First-principles data

SevenNet-l3i5 (machine-learned potential) predicts that HfW3Mo2N6 (C2/m) has a volume of the conventional unit cell (24 atoms) of 252.9 Å³ and a volume per atom of 10.54 Å³.

HSE06 gives Li3BrF6 (Cm, No. 8) a cell volume V of 236.4 Å³ and a number of atoms in the cell of 20.

r²SCAN+rVV10 predicts that Tl2ReCl4F2 (C2/m) has a unit cell volume of 407.9 Å³ and a number of atoms in the cell of 18.

PBEsol gives Li2SnS3 (Cmc21) a conventional cell volume of 525.0 Å³ and a number of atoms in the cell of 24.

r2SCAN predicts that Y5ScIn4 (P4/mmm, No. 123) has a volume of the conventional unit cell (10 atoms) of 270.6 Å³.

PBEsol predicts that ordered AlP0.5As0.25Sb0.25 (R3m, No. 160) has a unit cell volume (hexagonal axes) of 554.6 Å³ and a number of atoms in the cell of 24.

PET-OMat-S (machine-learned potential) gives NaAlSbH (P63mc, No. 186) a conventional cell volume (8 atoms) of 182.6 Å³.

r2SCAN predicts that ThVS3 (Pnma, No. 62) has a unit cell volume of 409.6 Å³ and a number of formula units Z of 4.

PBEsol gives FePt2Ni2 (Imm2, No. 44) a cell volume (Z = 2) of 126.7 Å³.

revPBE predicts that γ-MoC (P-6m2) has a volume of the conventional unit cell (2 atoms) of 21.01 Å³.

EAM (force field) gives Ti5Cu3Al2 (P3m1, No. 156) a unit cell volume of 160.8 Å³, a number of formula units Z of 1 and a volume per atom of 16.08 Å³.

r2SCAN predicts that UPt3 (Pm-3m, No. 221) has a unit cell volume of 71.56 Å³, a number of formula units Z of 1 and a volume per atom of 17.89 Å³.

r2SCAN predicts that KDyW2O8 (C2/c) has a conventional cell volume (Z = 4) of 629.8 Å³ and a volume per atom of 13.12 Å³.

r2SCAN predicts that RaSiO3 (C2/c) has a cell volume of 1098 Å³ and a number of formula units Z of 12.

optPBE-vdW gives TaNbCo4Al6 (I4/mmm, No. 139) a conventional cell volume of 320.4 Å³ and a number of formula units Z of 2.

PBEsol gives YCuPb (P63mc, No. 186) a unit-cell volume of 130.3 Å³, a number of formula units Z of 2 and a volume per atom of 21.71 Å³.